{"compound": "orthorhombic Hf₂Rh₂Al intermetallic", "space_group": "Immm, no. 71", "method": "DFT-r2SCAN", "⟨V_Bader⟩(Hf) [Å3]": 14.5, "⟨V_Bader⟩(Rh) [Å3]": 24.7, "⟨V_Bader⟩(Al) [Å3]": 8.9}
{"compound": "BaPd3", "space_group": "R-3m", "method": "DFT-r2SCAN", "net spin moment [Bohr magnetons per atom]": 0.06}